Computed values

According to r2SCAN+SOC, MnFeIr6 (P4/mmm) has an orbital moment μL of Mn for spins parallel to the c axis of 0.067 μB and a mL(Mn) with spins along the a direction of 0.069 μB.
According to r²SCAN, antiperovskite Mn3RhN (Pm-3m) has a compression modulus of 158 GPa.